Calculated properties

| Formula | Symmetry | System | Method | Remark | Result |
|---|---|---|---|---|---|
| monoclinic S$_{5}$Se$_{3}$Ti$_{2}$Zr$_{2}$ | Cm, #8 | - | r²SCAN+D3(BJ) | doubtful: the cells may differ in a second way, such as a distortion that only some of them made, so their differences needn't come from the stated change | mean distance to the closest neighbouring atom 2.463 Å |
| hexagonal AgPd$_{5}$Sn$_{3}$ | P6$_{3}$/mcm, #193 | (11$\bar{2}$0) face, 7.9 Å thick | r2SCAN meta-GGA | - | mean distance to the closest neighbouring atom 2.663 Å; geometric slab thickness excluding atomic radii 6.987 Å; minimum interatomic distance 2.546 Å |